First-principles data

r2SCAN run on Rb₂NaAsBr₂Cl₄ (#139) finished: min. optical phonon freq. at Γ (imag. as negative) = -47.42 cm-1, average ε_∞ = 3.216, mean long-wavelength refractive index = 1.793, birefringence Δn (n_e − n_o) = 0.087
HSE06 run on WMoVCrC2 (P4mm), on the lattice of NbMoVCrC2 finished: min. optical phonon freq. at Γ (imag. as negative) = 122.0 cm-1
HSE06 run on Y2ZrScP2 (Immm), +1.6% biaxial strain in the (001) plane finished: min. optical phonon freq. at Γ (imag. as negative) = 126.1 cm-1
PBEsol run on NiFe3 (Pmmm) (remark: doubtful) finished: min. optical phonon freq. at Γ (imag. as negative) = 153.8 cm-1
r2SCAN run on Ca2InGaAs2 (P4mm), at 3 GPa finished: min. optical phonon freq. at Γ (imag. as negative) = 53.06 cm-1
PBEsol run on MnSnF₆ (#2), using the CuSnF₆ cell parameters finished: min. optical phonon freq. at Γ (imag. as negative) = 115.9 cm-1
HSE06+D3 run on RuO4 (C2/c) finished: min. optical phonon freq. at Γ (imag. as negative) = 42.40 cm-1
HSE06 run on baddeleyite-type TiO₂ (#14) finished: min. optical phonon freq. at Γ (imag. as negative) = 135.4 cm-1
r2SCAN run on In₂GaAlP₃Sb (#8), -2% (001) biaxial strain finished: min. optical phonon freq. at Γ (imag. as negative) = 59.70 cm-1
r2SCAN run on CoB (#63) finished: min. optical phonon freq. at Γ (imag. as negative) = 193.2 cm-1
HSE06 run on CsAg₂F₃ (#71) finished: min. optical phonon freq. at Γ (imag. as negative) = 39.45 cm-1
r2SCAN run on In₄NPAs₂ (#156) finished: min. optical phonon freq. at Γ (imag. as negative) = 35.22 cm-1
HSE06 run on LiAg2Si (Fm-3m), on the lattice of LiCu2Si finished: min. optical phonon freq. at Γ (imag. as negative) = 176.3 cm-1
GAM run on YCoH₆ (#166) finished: min. optical phonon freq. at Γ (imag. as negative) = 23.80 cm-1, average ε_∞ = 8.623, mean long-wavelength refractive index = 2.937, birefringence Δn (n_e − n_o) = 0.181
r2SCAN run on 1:2 ordered perovskite Ba₃CaTa₂O₉, shear strain of +1.5% between the [11̄00] and [112̄0] directions finished: min. optical phonon freq. at Γ (imag. as negative) = 65.87 cm-1, average ε_∞ = 4.209, mean long-wavelength refractive index = 2.052
PET-OMAD-S (machine-learned potential) run on VTiSiC₃ (#156), shear strain of +3.6% between the [112̄0] and [11̄00] directions finished: min. optical phonon freq. at Γ (imag. as negative) = 113.5 cm-1
PBEsol run on V₂W₃N₅ (#187) finished: min. optical phonon freq. at Γ (imag. as negative) = 79.47 cm-1, phonon-induced electrical resistivity parallel to the basal plane at room temperature = 18.16 micro-ohm cm, c-axis electron-phonon resistivity at room temperature = 22.38 micro-ohm cm, electron-phonon coupling parameter = 0.545, electron mean free path λ (300 K) = 5.189 nm
r2SCAN run on BaZnOSe (#186), using the BaZnOS cell parameters finished: min. optical phonon freq. at Γ (imag. as negative) = 55.16 cm-1, average ε_∞ = 5.013, mean long-wavelength refractive index = 2.239, birefringence Δn (n_e − n_o) = -0.238
r2SCAN+rVV10 run on GeSc₂S₄ (#160) finished: min. optical phonon freq. at Γ (imag. as negative) = 34.53 cm-1
PET-OMat-S (machine-learned potential) run on SnGe (#156), under 4.5 GPa finished: min. optical phonon freq. at Γ (imag. as negative) = 25.99 cm-1
PBEsol run on RaAlInTe4 (I222) finished: min. optical phonon freq. at Γ (imag. as negative) = 21.30 cm-1
PET-OMAD-S+D3(BJ) (machine-learned potential) run on CsKNa₂S₂ (#99) finished: min. optical phonon freq. at Γ (imag. as negative) = 75.93 cm-1, orientation-averaged phonon thermal conductivity at room temperature = 1.180 W/m-K, κ_L perpendicular to c at room temperature = 1.391 W/m-K, phonon thermal conductivity along the c-axis at room temperature = 0.758 W/m-K, lattice thermal conductivity (κ_xx + κ_yy + κ_zz)/3 at room temperature with one isotope per element = 1.181 W/m-K
PBEsol run on HfTiAg (#129) finished: min. optical phonon freq. at Γ (imag. as negative) = 74.75 cm-1
PBEsol run on WMoRhRu (Pmmm) finished: min. optical phonon freq. at Γ (imag. as negative) = 108.8 cm-1, electron-phonon coupling parameter = 0.522, electron mean free path λ (300 K) = 7.639 nm